First-principles data

Compound	Space group	Method	Result
CoTi	Immm, no. 71	MACE-MPA-0 (machine-learned potential)	volume of the conventional unit cell (12 atoms) 160.6 Å³; volume per atom 13.38 Å³
FeK2Mn3Sb4	Cmme, no. 67	r²SCAN	volume of the conventional unit cell 1099 Å³; number of formula units Z 4
MnSi2Ti	P21, no. 4	PET-OMat-S (machine-learned potential)	volume of the conventional unit cell 106.9 Å³; number of atoms in the cell 8; volume per atom 13.37 Å³
gamma-AlLiO2	-	PET-OMAD-S (machine-learned potential)	volume of the conventional unit cell 167.6 Å³; number of formula units Z 4; volume per atom 10.48 Å³
AlLu	Pm-3m, no. 221	GGA-PBEsol	volume of the conventional unit cell 41.66 Å³; number of formula units Z 1; volume per atom 20.83 Å³
Rb4S4W	P-43m, no. 215	PET-OMat-S (machine-learned potential)	volume of the conventional unit cell 318.0 Å³; number of formula units Z 1; volume per atom 35.33 Å³
Mo3P4Zr	P-6m2, no. 187	r²SCAN	volume of the conventional unit cell 123.0 Å³; number of atoms in the cell 8
B2AsP	Pna21	r²SCAN	volume of the conventional unit cell 201.9 Å³; number of atoms in the cell 16
AlHTe2	Pm, no. 6	r2SCAN+D4	volume of the conventional unit cell 222.8 Å³; number of atoms in the cell 8
AuHf3Pt2Zn3	P-62m, no. 189	r²SCAN	volume of the conventional unit cell 155.2 Å³; number of atoms in the cell 9
RuCu8	I4/mmm	MACE-MPA-0 (machine-learned potential)	volume of the conventional unit cell (Z = 2) 221.6 Å³
Ag2LiO4V	Pc, no. 7	r²SCAN	volume of the conventional unit cell 211.2 Å³; number of formula units Z 2
HfZr3Al12	Amm2	r²SCAN	volume of the conventional unit cell 547.2 Å³; number of formula units Z 2
CdHgS2	P3m1, no. 156	DFT-LDA	volume of the conventional unit cell 95.96 Å³; number of formula units Z 1; volume per atom 23.99 Å³
As2MgO8Sn	C2/m, no. 12	MACE-MPA-0+D3(BJ) (machine-learned potential)	volume of the conventional unit cell (24 atoms) 300.5 Å³; volume per atom 12.52 Å³
ZnMn4N5	I4/m	r²SCAN	volume of the conventional unit cell (Z = 2) 185.0 Å³